First-principles data

compound	symmetry	method	result
Al3VO6	P-1	r2SCAN+U	cell volume (Z = 2) 197.2 Å³
TcP4	P-1, no. 2	r²SCAN	cell volume (Z = 2) 159.4 Å³; volume per atom 15.94 Å³
BaSeI	C2/m, no. 12	BEEF-vdW	cell volume (12 atoms) 496.8 Å³
YSbOS2	P4/nmm, no. 129	r2SCAN+D3(BJ)	cell volume 202.1 Å³; number of atoms in the cell 10